## NaZnP in #189
LAK results
cell volume: 159.8 Å³
number of atoms in the cell: 9